Calculations on Ti-terminated tetragonal perovskite-structured PbTiO3 (100) with a Rh (111) overlayer with r2SCAN+rVV10 yield a film–substrate separation of 2.02 Å.
Calculations on Fe2P-structured Pd2Si (10−11) with a Ni (111) overlayer with r2SCAN+rVV10 yield a film–substrate separation of 1.89 Å.
With r2SCAN+rVV10, we obtain for rutile-structured MgF2 (100) with a Re (0001) overlayer a film–substrate separation of 2.29 Å.
With r2SCAN+rVV10, we obtain for TiO2 (110) (rutile type) with a Cd (0001) overlayer a film–substrate separation of 2.28 Å.
With r2SCAN+rVV10, we obtain for Pt(111) on BaO-ended BaZrO3(001) (cubic perovskite structure) a film–substrate separation of 2.52 Å.
With r2SCAN+rVV10, we obtain for Si3N4 (0001) (α-silicon nitride type) with a Li (110) overlayer a film–substrate separation of 1.08 Å.